Calculated properties

a-Ge₄₂Te₃₀S₂₈ by r2SCAN with HSE06's shift (remark: a learned potential made the glass) → refractive index at a wavelength of 1550 nm 3.649
a-Ge₂₅Sb₂₅Te₂₆Se₂₄ by r2SCAN with HSE06's shift (remark: a learned potential made the glass) → refractive index at a wavelength of 1550 nm 4.489
a-As₁₆Se₇₈Te₆ by r2SCAN with HSE06's shift (remark: a learned potential made the glass) → refractive index at a wavelength of 1550 nm 2.914
a-Ge₅Se₅₈Te₃₇ by r2SCAN with HSE06's shift (remark: a learned potential made the glass) → refractive index at a wavelength of 1550 nm 3.551